First-principles data

When the 119Sn Mössbauer parameters of Heusler Co2FeSn [Fm-3m, cubic] is calculated with r2SCAN, the δ(Sn) relative to CaSnO3 or SnO2 is 1.22 mm/s and the quadrupole splitting (QS) at the Sn site is 0.00 mm/s.